Simulation summary

## ScNi4Ga2 (space group Fmmm, #69)
r²SCAN results
CIELAB lightness: 74
redness (a*): 1
b* coordinate in CIELAB colour space: 4
CIELAB chroma: 4

## MnGa7Si8O28 (space group P1, #1)
r²SCAN results
shear modulus G: 69 GPa
tensile modulus: 176 GPa

## HfPd2Bi (space group P4/mmm)
r²SCAN results
occupation n_6p per Bi atom: 3.3
Bi 6p-band center vs. E_F (occupied states): -3.68 eV

## Ti(TeO3)2 (space group P21/c), holes
r2SCAN + SOC results
Seebeck coefficient S at T = 900 K and doping concentration 1e+18 cm⁻³: 830 uV/K
Seebeck coefficient S at T = 900 K and doping concentration 1e+19 cm⁻³: 631 uV/K
Seebeck coefficient S at T = 900 K and doping concentration 1e+20 cm⁻³: 433 uV/K
Seebeck coefficient S at T = 900 K and doping concentration 1e+21 cm⁻³: 236 uV/K

## tungstenite (tungsten disulfide) (space group P63/mmc, #194), substitutional Si on the S site
r2SCAN+rVV10 with HSE06 band edges results
number of unpaired electrons (q = 0): 2
number of unpaired electrons (q = -1): 1
number of unpaired electrons (q = -2): 0.00

## AgSnF6 (space group P-1), +3% biaxial strain in the (001) plane
r²SCAN results
lowest optical phonon frequency at Γ (imaginary shown as negative): 78.23 1/cm

## Nb2Pd3 (space group I4/mmm, #139)
r²SCAN results
CIELAB lightness: 83
redness (a*): 1
b* coordinate in CIELAB colour space: 9
CIELAB chroma: 9

## Y4N2Se2S (space group C2/m, #12), electron carriers
HSE06 + SOC results
peak τ-scaled power factor σS²/τ at 300 K: 11 ×10¹⁰ W/(m K² s)
peak τ-scaled power factor σS²/τ at 600 K: 20 ×10¹⁰ W/(m K² s)
peak τ-scaled power factor σS²/τ at 900 K: 28 ×10¹⁰ W/(m K² s)

## Sc2O2S(0001) [P63/mmc]/MgMoN2(0001) [P63/mmc] stack
r2SCAN+rVV10 with HSE06 band edges results
valence band offset of Sc2O2S with respect to MgMoN2: -3.13 eV
conduction band offset of Sc2O2S with respect to MgMoN2: -1.17 eV

## Tl3USb3S8 (space group R-3m, #166)
r2SCAN+rVV10 results
magnetic moment per atom: 0.00 μB/atom

## sodium thioantimonate (Na3SbS4) (space group P-43m, #215)
r²SCAN results
lowest optical phonon frequency at Γ (imaginary shown as negative): 62.31 1/cm

## C8H20AuF6N4P (space group C2/m, #12)
rev-vdW-DF2 results
calculated band-gap energy: 3.43 eV